First-principles data

At the r2SCAN+rVV10 level, Mo2TeSe3 [P-6m2] (at 300 K) shows a median speed of the phonons responsible for heat conduction along the hardest heat-flow direction of 1.4 km s⁻¹ and a τ_median of heat carriers along the axis of smallest κ of 130 ps.
At the HSE06 level, monoclinic ordered Sn0.5Ge0.5Pb2 [Cm] shows a calculated VBM–CBM gap of 0.00 eV.
At the HSE06 level, a neutral missing S atom (site 6 of 7) in rhombohedral ZnCd7S7Te [R3m] (relative to the pure elements, supercell of 48 atoms) (remark: doubtful: it includes the strain energy of another functional's geometry) shows a ΔEf of 3.02 eV.
According to phonons at Γ and the response to a field (r2SCAN), CuAuWTe4 [I222] (temperature: 600, bands: hse06, carriers: holes, doping: 19) has a static permittivity entered in the AMSET transport calculation of 10.3 and an effective PO phonon energy ħω_PO of 14 meV.
According to r²SCAN, cubic Cu4RhCa [F-43m] has an absorptive part of the interband relative permittivity at 3 eV of 8.4 and an absorptive part of the interband relative permittivity at 5 eV of 8.3.
At the r²SCAN level, Sc7AlN8 [Pmmm] shows a lattice constant a of 3.147 Å, a cell parameter along the b axis of 6.291 Å and a c of 8.908 Å.
At the PBEsol level, cubic Sn2La6ON [Fm-3m] shows an E_form of -1.35 eV/atom.
At the r2SCAN+rVV10 level, triclinic InSrSe2 [P1] shows an effective mass of holes in a direction inclined at 18° to [011] of 0.37 m0, a hole mass 10° off the bc-plane normal of 1.6 m0 and an effective hole mass along a direction 12 degrees from the crystallographic b axis of 3.0 m0.
According to r²SCAN, SrHgOSe [P63mc] has a convex hull distance ΔE_hull of 88 meV/atom, an E_coh per atom of 3.47 eV/atom, a calculated density of 6.78 g/cm3 and a formation energy E_f calculated with spin–orbit coupling (SOC) of -1.568 eV/atom.
At the r²SCAN level, cubic Zn2CuLa [F-43m] shows a Zn 3d PDOS per atom integrated over occupied states of 10 and a zinc 3d band centre (filled states only, Fermi level at zero) of -7.17 eV.
At the SG4 level, RhRu6 [R-3m] shows an E_form of 0.09 eV/atom.
At the HSE06 level, tetragonal ordered Sn0.5Si0.5P [I-42d] shows a min. optical phonon freq. at Γ (imag. as negative) of 53.89 cm-1.
At the r2SCAN+U+rVV10 level, RbWBr6 [C2/c] shows a Curie-Weiss temperature θCW of 1.1 K.
At the PBEsol level, hexagonal NbHf2B6 [P6/mmm] shows an E_form of -0.98 eV/atom.
At the PBEsol level, Ti6MoNi [I4/mmm] shows a D(E) averaged from about 0.4 eV below to about 0.4 eV above EF of 1.368 states/eV per atom.
At the r2SCAN+U level, α-CrPO4 shows a stiffness matrix element C11 of 221 GPa, a stiffness matrix element C12 of 59.3 GPa, a stiffness matrix element C13 of 52.0 GPa, a stiffness matrix element C22 of 263 GPa, a stiffness matrix element C23 of 45.2 GPa and a stiffness matrix element C33 of 297 GPa.
At the r²SCAN level, YFeRuSi2 [I-4m2] shows a calculated VBM–CBM gap of 0.00 eV.
According to r2SCAN + spin-orbit coupling, tetragonal HgLiKS2 [I-4m2] has a valence-band spin-splitting energy of 0.00 meV, a SOC-induced conduction-band spin splitting of 0.00 meV and a k-linear conduction-band spin-splitting coefficient of 0.09 eV Å.
According to r2SCAN+SOC, RuAl2 [Fddd] (+0.5% biaxial strain in the (100) plane) (remark: doubtful: the gap is so narrow that the bands may be crossed or inverted) has a calculated smallest valence-to-conduction band gap at the same k-point of 1.309 eV.
At the HSEsol level, orthorhombic MgAgPdPt [Pmmm] shows a min. optical phonon freq. at Γ (imag. as negative) of 108.9 cm-1.
According to r²SCAN, tetragonal Pd2V7Li3 [P4/mmm] has a D(EF) of 0.88 per eV per atom.
According to r2SCAN with HSE06 band edges, Cd-site Tb in rhombohedral K2CdSe2O6 [R-3m] (remark: 4f levels left out) has a charge-state transition level (-/+) referenced to the VBM of 4.24 eV and a charge-state transition level (-/+) under the CBM of 1.23 eV.
According to r2SCAN+U, rhombohedral MnNi3O6 [R3] has a bulk modulus K of 211 GPa.
According to r2SCAN+U+rVV10, Ag5CuBr8 [I-4] has an unscreened plasma frequency of 1.17 eV, a root-mean-square Fermi velocity of 1.20 ×10⁵ m/s, a ρλ of 51.3 ×10⁻¹⁶ Ω m², a smallest intraband plasma frequency of 0.84 eV, a maximum plasma energy ħω_p of 1.31 eV and a resistivity–mean free path product along the best axis of 42.8 ×10⁻¹⁶ Ω m².